| Crystal | Symmetry | Case | Method | Remark | Result |
|---|---|---|---|---|---|
| RbZrCl5 | C2/c, #15 | - | r²SCAN+rVV10 | - | average Bader charge of Rb 0.89 e; average Bader charge of Zr 2.44 e; average Bader charge of Cl -0.67 e |
| MgPt2Ag | P4/mmm, #123 | - | DFT-r2SCAN | - | C11 214 GPa; C12 138 GPa; C13 131 GPa; C33 215 GPa; C44 81.1 GPa; C66 95.1 GPa |
| Rb2NaTl3Br6 | C2/m, #12 | - | r²SCAN+SOC | - | spin-orbit-induced spin splitting in the valence band 0.00 meV; VB spin-splitting coefficient α 0.00 eV Å; conduction-band spin splitting 0.00 meV; conduction-band spin-splitting constant α 0.00 eV Å |
| cubic Cu3TaSe4(110)/hexagonal MoSe2(0001) | - | - | r²SCAN+rVV10 | - | ideal work of separation (W_sep) 0.356 J/m²; shortest interfacial contact distance 2.35 Å; interfacial dipole shift 0.362 eV |
| Pd9In2Sb | P4/mmm, #123 | Mössbauer hyperfine parameters of 121Sb | DFT-r2SCAN | - | chemical isomer shift of antimony with respect to InSb 0.31 mm/s; Sb quadrupole interaction eQV_zz -0.28 mm/s; main component V_zz of the EFG tensor at Sb 0.64 ×10²¹ V/m²; η_Q(Sb) 0.00 |
| Cu2InAlS4 | I-42m, #121 | - | HSE06+SOC | - | intrinsic conductivity per unit relaxation time (σ/τ) at T = 900 K 0.00012 ×10¹⁸ per Ω m s |
| Sr2Pt7AlAs3 | I-4m2 | - | DFT-r2SCAN | - | worst-axis resistivity scaling figure of merit ρ_0 × λ 124 ×10⁻¹⁶ Ω m² |
| LiCaN | Pnma, #62 | - | DFT-HSE06 | - | calculated direct band gap 2.40 eV; calculated E_gap with SO coupling 2.40 eV |
| MgCoGa4 | Pmma, #51 | - | DFT-r2SCAN | metallic, and in good metals electrons carry most of the heat | B/G 1.98; longitudinal speed of sound 4.92 km/s; transverse sound velocity 2.70 km/s; average sound speed v_avg 3.01 km/s; Debye temperature θ_D 358 K; glass limit of κ_lat 0.91 W m-1 K-1 |
| Sr2FeNbO6 | P4/mmm, #123 | - | r²SCAN+U | - | conduction-band density-of-states effective mass 2.5 m₀; effective DOS N_c (T = 300 K) 1e+20 per cm³; energy of the next same-spin conduction band above the lowest conduction band 0.04 eV; hole effective mass 1.1 m₀; density of states effective mass of holes 3.9 m₀; effective density of states in the valence band at room temperature 1.9e+20 per cm³ |
| Ce2Sb | I4/mmm, #139 | (103) slab, outermost layer Sb, subsurface Ce | r²SCAN+rVV10 | - | vacuum work function 3.6 eV |
| YMgPt4Al2 | R-3m, #166 | - | DFT-r2SCAN | - | calculated electronic band gap 0.0 eV |